Q: What does DFT (r2SCAN) give for tetragonal intermetallic NiPd2Ag in P4/mmm?
A: The L* is 85, the CIELAB red-green coordinate a* is -1, the b* coordinate in CIELAB colour space is 5 and the C*ab is 5.

Task: estimate the DFT (r2SCAN) result for monoclinic intermetallic CoPt in C2/m.
Answer: average interband ε₂ between 800 and 2500 nm 49

Q: What does r2SCAN shifted to the HSE06 gap + SOC give for tetragonal BiGaO3 (bismuth gallium oxide) in P4mm?
A: The RI at 589 nm (polarization ⊥ c) is 2.50 and the n (E ∥ c, λ = 589 nm) is 2.26.

Task: estimate the DFT (r2SCAN) result for monoclinic intermetallic Pd4Pt3Ag2 in C2/m.
Answer: absolute local spin moment on Pd including SOC 0.00 μ_B and total spin mag. moment incl. SO coupling 0.00 μB per formula unit

Q: What does HSE06 + SOC give for conduction electrons in orthorhombic SrCa2Te3 (strontium calcium telluride) in Immm?
A: The Seebeck coefficient α for a doping density of 1e+18/cm³ at 300 K is -477 uV/K, the Seebeck coefficient α for a doping density of 1e+19/cm³ at 300 K is -282 uV/K, the Seebeck coefficient α for a doping density of 1e+20/cm³ at 300 K is -111 uV/K and the Seebeck coefficient α for a doping density of 1e+21/cm³ at 300 K is -28 uV/K.

Task: estimate the hybrid DFT (HSE06) result for Ge2N2O in Imm2 (+1.6% biaxial strain in the (001) plane, other dimensions held).
Answer: calculated band gap 4.0 eV

Q: What does r2SCAN+rVV10 give for Cs2TcCl4F2 in C2/m?
A: The mh* along a is 4.4 m₀ and the mh* along b is 12 m₀.

Task: estimate the r2SCAN+rVV10 result for monoclinic K2LaBiTe4 (potassium lanthanum bismuth telluride) in P2/m.
Answer: mh* along b 0.43 m₀, hole eff. mass (5° from bc-plane normal) 1.5 m₀ and hole effective mass at 5 degrees from the crystallographic c direction 3.5 m₀

Q: What does DFT (r2SCAN) give for monoclinic intermetallic Ca2Zn2In in C2/m?
A: The hyperbolic bandwidth is 0.00 eV and the average interband ε₂ between 800 and 2500 nm is 39.

Task: estimate the r2SCAN with HSE06 band edges result for K substituting for Ba (K_Ba) in tetragonal InBa2O3F in P4/nmm (crystallographic site 2c, frac. coords. [0.25, 0.25, 0.38]) (remark: further charges may be stable).
Answer: (0/-1) charge transition level above the VBM 0.44 eV and (0/-1) charge transition level below the CBM 3.18 eV

Task: estimate the DFT (r2SCAN) result for cubic Y3InN (yttrium indium nitride) in Pm-3m.
Answer: length of lattice vector a 4.810 Å, crystal density 5.902 g/cm3, mean nearest-neighbour distance 2.604 Å and avg. distance from Y to its 2 NNs 2.405 Å

Q: What does DFT (r2SCAN) give for orthorhombic Sc3AlSi2 (scandium aluminum silicide) in Cmcm?
A: The mean atomic volume is 19 A^3/atom.